SrWN3 in P1 / HSE06 with spin-orbit coupling where it matters, at 300 K / HSE06 electron DOS mass 2.06 m_e
beta-Sr2SiO4 in P21/c / HSE06 with spin-orbit coupling where it matters, at 300 K / HSE06 electron DOS mass 0.43 m_e